B on C's site in AlSi3C3N [P3m1] was studied in the study of a defect in HSE06 (with r2SCAN's lattice and size correction), where its defect's donor level by HSE06, below the conduction-band bottom equals 3.40 eV, its defect's acceptor level by HSE06, above the valence-band top equals 0.77 eV and its defect's deepest level by HSE06, from the nearer band edge equals 0.77 eV.

Ti on La's site in La2WO6 [Pmn21] was studied in the study of a defect in HSE06 (with r2SCAN's lattice and size correction), where its defect's donor level by HSE06, below the conduction-band bottom equals 2.03 eV and its defect's deepest level by HSE06, from the nearer band edge equals 2.03 eV.